| Formula | Space group | System | Method | Remark | Result |
|---|---|---|---|---|---|
| CaMg$_2$Sb$_2$ | P$\bar{3}$m1 | - | r²SCAN+rVV10 shifted to the HSE06 gap | - | calculated offset of the absorption onset above the band gap 1.16 eV; energy at which direct absorption first reaches 10 per micrometre 2.65 eV; direct-transition absorption coefficient α(589 nm) 0.00 per μm; ideal solar cell efficiency η (thickness L = 0.5 μm, direct absorption) 6.3 % |
| SrWF$_6$ | R$\bar{3}$ | - | r²SCAN+U | - | E_above_hull 0.0 meV atom⁻¹; density 4.56 g/cm³ |
| magnesium metastannate (MgSnO$_3$) | Pnma | - | MACE-MPA-0 (machine-learned potential) | - | lowest optical phonon frequency at Γ (imaginary shown as negative) -138.1 cm⁻¹ |
| CuNb$_2$Te$_4$ | C2/m | - | DFT-r2SCAN | - | magnitude of C$_Q$(Nb) 30.8 MHz; highest pure quadrupole resonance frequency of niobium 5.06 MHz |
| Pd$_9$PtAg$_2$ | P4/mmm | - | DFT-r2SCAN | - | nearest-neighbour Pd–Pd distance 2.76 Å; distance between the nearest palladium and platinum atoms 2.76 Å; distance between the nearest palladium and silver atoms 2.78 Å |
| TaPd$_9$Sn$_2$ | P4/mmm | - | DFT-r2SCAN | - | density 12.09 g/cm³; decomposition energy (negative if stable) 3 meV atom⁻¹; atomization energy per atom 4.78 eV atom⁻¹; total DOS at the Fermi energy 0.26 per eV per atom |
| apatite-type barium fluoride phosphate | - | - | DFT-r2SCAN | - | shear modulus 30.4 GPa; Young's modulus E 79.7 GPa; Poisson's ratio σ 0.31; density 4.72 g/cm³; bulk modulus 70.5 GPa; A^U 0.03 |
| AuSn$_5$As$_4$ | I4/mmm | - | DFT-r2SCAN | - | small-sphere absorption in water over the 400–700 nm range 7.5 μm²/μm³; small-sphere absorption in water over the 700–1350 nm range 2.5 μm²/μm³ |
| LaPtP | P6$_3$/mmc | - | DFT-r2SCAN | - | La 5d orbital occupancy per atom 2.0; normalized first moment of the occupied La 5d projected density of states about E$_F$ -3.33 eV; La 4f orbital occupancy per atom 0.2; normalized first moment of the occupied La 4f projected density of states about E$_F$ -2.34 eV; Pt 5d orbital occupancy per atom 8.9; normalized first moment of the occupied Pt 5d projected density of states about E$_F$ -3.88 eV |
| Rb$_2$Li$_2$SiO$_4$ | P$\bar{1}$ | - | DFT-r2SCAN | - | E_above_hull 0.0 meV atom⁻¹; atomization energy per atom 4.69 eV atom⁻¹; density 3.60 g/cm³ |
| MnPtAu$_2$ | I4/mmm | - | DFT-r2SCAN | - | plasma energy 4.70 eV; √⟨v_F²⟩ 6.35 ×10⁵ m/s; figure of merit ρ$_{0λ}$ 15.1 ×10⁻¹⁶ Ω m²; smallest intraband plasma frequency 4.44 eV; maximum plasma energy ħω_p 4.83 eV; resistivity × MFP along the best axis 14.8 ×10⁻¹⁶ Ω m² |
| barium cadmium tantalate (Ba$_3$CdTa$_2$O$_9$) | P$\bar{3}$m1 | nitrogen at the oxygen position (N$_{O}$), site 3e at 0.5 0 0 | r²SCAN with HSE06 band edges | further charges may be stable | zero-phonon line for electron capture in charge state 0 3.16 eV; d$_{FC}$ (electron capture, initial charge state 0) 1.19 eV; ⟨ħω⟩ (e⁻ capture, initial q = 0) 50 meV; lower-bound estimate of the Huang–Rhys parameter S for electron trapping in charge state 0 23.6; PL peak position for radiative electron capture by the 0 charge state 1.97 eV |
| cubic HfN(100) on D0a TaNi$_3$(010) | - | - | r²SCAN+rVV10 | - | work of separation 3.49 J/m^2; shortest film–substrate distance 1.94 Å; contact potential across the interface -2.54 eV |
| Sc$_2$Ag$_3$Zn$_4$ | P$\bar{3}$m1 | - | DFT-r2SCAN | - | plasma energy 4.05 eV; √⟨v_F²⟩ 5.74 ×10⁵ m/s; figure of merit ρ$_{0λ}$ 18.3 ×10⁻¹⁶ Ω m²; smallest intraband plasma frequency 3.68 eV; maximum plasma energy ħω_p 4.22 eV; resistivity × MFP along the best axis 16.6 ×10⁻¹⁶ Ω m² |
| strontium manganate(VI) (SrMnO$_4$) | P2$_1$/c | - | r²SCAN+U | - | compression modulus 60 GPa |
| rubidium auride (RbAu) | F$\bar{4}$3m | (311) facet | r²SCAN+rVV10 | perhaps lowered by a distortion | γ$_{surf}$ 0.04 J/m^2 |